Simulation summary

At the r2SCAN+rVV10 level, triclinic PbSnW$_2$O$_8$ (P1) shows a D$_{calc}$ of 7.72 g/cm³, an energy above the lowest-energy combination of other phases of 41 meV atom⁻¹ and an energy of cohesion of 5.89 eV per atom.

According to r2SCAN meta-GGA, tetragonal strontium chromium rhenium oxide (I4/m) has a D$_{calc}$ of 7.11 g/cm³, an energy above the lowest-energy combination of other phases of -43 meV atom⁻¹, an energy of cohesion of 5.77 eV per atom and a density of states at the Fermi level of 0.26 per eV per atom.

According to DFT (PBE), rhombohedral AgGeCl$_3$ (R$\bar{3}$) has a D$_{calc}$ of 3.48 g/cm³, an energy above the lowest-energy combination of other phases of 54 meV atom⁻¹ and an energy of cohesion of 2.79 eV per atom.

According to r2SCAN meta-GGA, SrAlCH (P3m1) has a D$_{calc}$ of 3.78 g/cm³, an energy above the lowest-energy combination of other phases of 179 meV atom⁻¹ and an energy of cohesion of 4.04 eV per atom.

At the r2SCAN meta-GGA level, NaBe2N2 (I4/mcm) shows a D$_{calc}$ of 2.19 g/cm³, an energy above the lowest-energy combination of other phases of 297 meV atom⁻¹, an energy of cohesion of 4.22 eV per atom and a density of states at the Fermi level of 0.25 per eV per atom.

According to DFT (PBEsol), BAlP2 (R3m) has a D$_{calc}$ of 2.619 g/cm³, an average nearest-neighbor distance of 2.076 Å, a lattice parameter along the a axis of 3.504 Å, a unit-cell parameter c of 17.84 Å and an average nearest-neighbor distance at the 4-coordinate B site of 2.074 Å.

At the r2SCAN+U level, monoclinic FeAlTa$_2$O$_8$ (P2/m) shows a D$_{calc}$ of 7.38 g/cm³ and an energy above the lowest-energy combination of other phases of 47 meV atom⁻¹.

According to r2SCAN meta-GGA, orthorhombic Lu$_2$Pt (Pnma) has a D$_{calc}$ of 13.06 g/cm³, an energy above the lowest-energy combination of other phases of -57 meV atom⁻¹, an energy of cohesion of 5.83 eV per atom and a density of states at the Fermi level of 0.79 per eV per atom.

According to DFT (PBE), Li2Os3B2 (Pbam) has a D$_{calc}$ of 12.80 g/cm³, an energy above the lowest-energy combination of other phases of 70 meV atom⁻¹, an energy of cohesion of 5.91 eV per atom and a density of states at the Fermi level of 0.48 per eV per atom.

At the r2SCAN meta-GGA level, half-Heusler yttrium palladium bismuthide (F$\bar{4}$3m) shows a D$_{calc}$ of 8.98 g/cm³, an energy above the lowest-energy combination of other phases of -144 meV atom⁻¹ and an energy of cohesion of 4.55 eV per atom.

According to r2SCAN+rVV10, tetragonal ordered Rb$_{1.5}$K$_{0.5}$S (P4$_2$/mcm) has a D$_{calc}$ of 2.70 g/cm³, an energy above the lowest-energy combination of other phases of 15 meV atom⁻¹ and an energy of cohesion of 2.83 eV per atom.

At the r2SCAN meta-GGA level, tetragonal Pt$_2$ZrS$_4$ (I4$_1$/a) shows a D$_{calc}$ of 7.97 g/cm³ and an energy of cohesion of 5.13 eV per atom.